Computed values

r²SCAN predicts that Na8SnSi6O18 (R-3m) has a principal component of the electric field gradient at the tin site of -1.62 ×10²¹ V/m², a (Vxx − Vyy)/Vzz at the Sn site of 0.00, a principal component of the electric field gradient at the silicon site of -4.30 ×10²¹ V/m² and a (Vxx − Vyy)/Vzz at the Si site of 0.62.
r²SCAN predicts that AcFePH (P4/nmm) has a principal component of the electric field gradient at the hydrogen site of 0.07 ×10²¹ V/m², a (Vxx − Vyy)/Vzz at the H site of 0.00, a size of the H NMR quadrupolar coupling CQ of 0.0051 MHz and a highest H NQR frequency of 0.0038 MHz.
r²SCAN predicts that Co5Si (C2/m) has a principal component of the electric field gradient at the silicon site of 1.37 ×10²¹ V/m² and a (Vxx − Vyy)/Vzz at the Si site of 0.20.
r²SCAN+rVV10 gives Ba5Mg2Sb5F (Cmcm) a principal component of the electric field gradient at the magnesium site of -0.73 ×10²¹ V/m², a (Vxx − Vyy)/Vzz at the Mg site of 0.93, a size of the Mg NMR quadrupolar coupling CQ of 3.52 MHz, a highest Mg NQR frequency of 0.940 MHz, a principal component of the electric field gradient at the fluorine site of 1.37 ×10²¹ V/m² and a (Vxx − Vyy)/Vzz at the F site of 0.24.